DFT results

r2SCAN gives tetragonal AcMn2Si2 [I4/mmm] an incompressibility of 80 GPa. r2SCAN gives tetragonal YV2Al4 [I4/mmm] an incompressibility of 102 GPa. r2SCAN predicts that orthorhombic Ca3Al11 [Immm] has an incompressibility of 62 GPa. r2SCAN predicts that hexagonal Ta2Cr3Cu [P63/mmc] has an incompressibility of 193 GPa. r2SCAN gives tetragonal Sc3SiC [P4/mbm] an incompressibility of 114 GPa. r²SCAN+rVV10 predicts that rhombohedral potassium tetrabromogallate [R3c] has an incompressibility of 11 GPa. PBEsol predicts that La4PTe2S [P2/m] has an incompressibility of 71 GPa. r2SCAN gives tetragonal HfNb4Ir5 [P4/mmm] an incompressibility of 264 GPa. PET-MAD-S 1.6+D3(BJ) (machine-learned potential) predicts that tetragonal ordered Mg0.25Hg0.25Zn0.5Se [I-4] has an incompressibility of 55 GPa. r2SCAN predicts that orthorhombic Sr2RhIrN2 [Pmmm] has an incompressibility of 113 GPa. PBEsol gives cubic calcium indium oxide [Fd-3m] an incompressibility of 131 GPa. r2SCAN gives tetragonal PrCoBN [P4/nmm] an incompressibility of 183 GPa. r2SCAN gives tetragonal Ca2MnPt4Ga3 [P-4m2] an incompressibility of 116 GPa. r2SCAN predicts that tetragonal ScOsO4 [P-421m] has an incompressibility of 225 GPa. r2SCAN gives cubic Sr3SnSeS3 [Pm-3m] an incompressibility of 52 GPa. r2SCAN predicts that monoclinic Li4(O2)9 [P21/c] has an incompressibility of 12 GPa. PBEsol predicts that hexagonal HfZrIn [P63/mmc] has an incompressibility of 112 GPa. r2SCAN predicts that Ti2NiPtSn2 [Pm] has an incompressibility of 143 GPa. r²SCAN+U gives trigonal SrCo2F6 [P-31m] an incompressibility of 75 GPa. PET-OMAD, Reuss's bound at 300 K, on a structure that the potential relaxed and DFT didn't gives tetragonal rutile tin(IV) oxide an incompressibility of 171 GPa. In the lab, it shows a bulk modulus of 212.3 GPa (rutile). rev-vdW-DF2 predicts that TeS2 [P212121] has an incompressibility of 17 GPa. r2SCAN gives perovskite-type ErRh3B an incompressibility of 200 GPa. r²SCAN+rVV10 predicts that triclinic C6H12MnN8O4 [P-1] has an incompressibility of 20 GPa. r2SCAN gives orthorhombic VMnC [Pna21] an incompressibility of 167 GPa. r2SCAN predicts that tetragonal CaIr4P3 [P4/mmm] has an incompressibility of 178 GPa. r²SCAN+U gives MgGe2VO6 [P21/c] an incompressibility of 122 GPa. r2SCAN predicts that rhombohedral SrZn(SO4)2 [R-3] has an incompressibility of 68 GPa. r2SCAN gives Nb3W2B6 [Cmmm] an incompressibility of 312 GPa. rVV10 predicts that cubic VMnFeGa [F-43m] has an incompressibility of 209 GPa. PET-OMAD-S (machine-learned potential) predicts that Pt4In3Sn [I4/mmm] (remark: doubtful: this method may have relaxed the cell to another structure than the given one) has an incompressibility of 144 GPa. r2SCAN gives tetragonal YRh2CuB [P4/mmm] an incompressibility of 172 GPa. r2SCAN predicts that tetragonal Nb2Co [I4/mcm] has an incompressibility of 210 GPa.